At the rev-vdW-DF2 level, As2O2S (space group C2, No. 5) (remark: doubtful: the cell and its end members may not have kept one structure) shows an alloy formation enthalpy from the C2 parent compounds As2O3 and As2S3 of 62.92 meV per atom.